Calculated properties

formula  space group  system  functional  remark  lattice thermal conductivity along b at 300 K by the Boltzmann equation in r2SCAN, with one element's mass changed [W/(m K)]  lattice thermal conductivity along c at 300 K by the Boltzmann equation in r2SCAN, with one element's mass changed [W/(m K)]
VO (vanadium oxide)  P6_3/mmc, hexagonal  temperature: 300, mass of: O, mass: 79.0  Boltzmann equation in r2SCAN, with O's mass set to 79  without scattering by spins  31.70  46.87